DFT results

When ilmenite-type NaNbO3 (R-3) is calculated with optB86b-vdW, the net magnetic moment is 0.00 μB per atom.

We ran DFT-LDA on NbSe4Te2V2 (P-6m2) (remark: doubtful: the smearing may have much effect on the result) and found that its net magnetic moment is 0.11 μB per atom.

When MnAgGa2 (P4/mmm) is calculated with DFT (PBEsol), the net magnetic moment is 0.54 μB per atom.

When V2S3Se (Pm) (on the lattice of Mo2S3Se) is calculated with rVV10, the net magnetic moment is 0.30 μB per atom.

We ran r2SCAN+U on Nb2O5Ti (P-1) (remark: the magnetic order is undecided) and found that its net magnetic moment is 0.06 μB per atom.

We ran r2SCAN+U+rVV10 on GeO3Zr (R-3) and found that its net magnetic moment is 0.00 μB per atom.

We ran r2SCAN meta-GGA on AsOPrZn (P4/nmm) (remark: 4f moments left out) and found that its net magnetic moment is 0.00 μB per atom.

When CoPd4Au (Pmmm) is calculated with r2SCAN meta-GGA, the net magnetic moment is 0.51 μB per atom.

When AsGdOZn (P4/nmm) is calculated with HSE06 hybrid DFT, the net magnetic moment is 1.75 μB per atom.

We ran r2SCAN meta-GGA on CeCu6IO8 (Fm-3m) and found that its net magnetic moment is 0.06 μB per atom.

When CoRh2Te2 (Ibam) is calculated with r2SCAN meta-GGA, the net magnetic moment is 0.00 μB per atom.

We ran PBEsol+SOC on ordered PuSe0.25S0.75 (Pm-3m) ((001) plane strained biaxially by +0.8%) and found that its net magnetic moment is 2.48 μB per atom.

When Ba2MnZnO2SeS (P3m1) is calculated with HSE06 hybrid DFT, the net magnetic moment is 0.62 μB per atom.

We ran HSEsol on manganese(II) selenide (P6_3/mmc) (remark: not the ground state) and found that its net magnetic moment is 2.46 μB per atom.

When Eu5Cd2Sb5O (Cmcm) is calculated with r2SCAN+rVV10, the net magnetic moment is 2.60 μB per atom.

We ran r2SCAN meta-GGA on AuGeNbO5 (P2_1/c) and found that its net magnetic moment is 0.00 μB per atom.